DFT results

When CsLu2Cu3Se5 [Cmcm] is calculated with DFT (r2SCAN), the electronic band gap at the r2SCAN level without SOC is 1.53 eV.
When NaSi [C2/c] is calculated with DFT (r2SCAN), the electronic band gap at the r2SCAN level without SOC is 1.49 eV.